Computed values

## PdCuBiSe₃ in P2₁2₁2₁
DFT (r2SCAN) results
field gradient Vzz (Bi): -28.8 ×10²¹ V/m²
field gradient's asymmetry (Bi): 0.65
quadrupole coupling size (Bi): 294 MHz
highest NQR line (Bi): 47.2 MHz
field gradient Vzz (Cu): 2.46 ×10²¹ V/m²
field gradient's asymmetry (Cu): 0.39

## Al₂GaCo in Cmcm
DFT (r2SCAN) results
field gradient Vzz (Co): -4.27 ×10²¹ V/m²
field gradient's asymmetry (Co): 0.98
quadrupole coupling size (Co): 43.4 MHz
highest NQR line (Co): 8.34 MHz
field gradient Vzz (Ga): -8.71 ×10²¹ V/m²
field gradient's asymmetry (Ga): 0.48

## FeCoB in Fmmm
DFT (r2SCAN) results
field gradient Vzz (B): 0.78 ×10²¹ V/m²
field gradient's asymmetry (B): 0.24
quadrupole coupling size (B): 0.765 MHz
highest NQR line (B): 0.386 MHz

## Ni7Ga in P-6m2
DFT (r2SCAN) results
field gradient Vzz (Ga): 0.43 ×10²¹ V/m²
field gradient's asymmetry (Ga): 0.00
quadrupole coupling size (Ga): 1.76 MHz
highest NQR line (Ga): 0.881 MHz